* Al2As3Ga4P3 [Pm, #6], uniaxially strained by +3.6% along [100], zero transverse strain: DFT-r2SCAN computed direct gap Eg,dir 1.401 eV
* ordered In0.75Al0.25N [P-43m, #215]: PBE0 computed direct gap Eg,dir 2.204 eV
* Ag2GeMgS4 [I-42m, #121], cell parameters taken from K2MgGeS4: DFT-HSE06 computed direct gap Eg,dir 1.883 eV
* Al2BP2As [P3m1], -1% biaxial strain in the (10-10) plane: HSEsol computed direct gap Eg,dir 1.996 eV
* MoN2 [P63/mmc], +2.4% uniaxial strain along [11-20], other dimensions held: DD-RSH-CAM computed direct gap Eg,dir 1.322 eV
* ordered GeSb2Se0.5Te3.5 [Pm, #6], under +2.25% shear between [010] and [001]: evGW@r²SCAN (remark: doubtful) computed direct gap Eg,dir 0.418 eV
* CdNaO2Rb, slab cut parallel to the (001) plane, ≈7-Å-thick layer with the outermost Rb substituted by Cs, indices in the ordered crystal's lattice basis: DFT-HSE06 computed direct gap Eg,dir 2.617 eV
* CaHgCl2 [R-3m]: WC computed direct gap Eg,dir 3.446 eV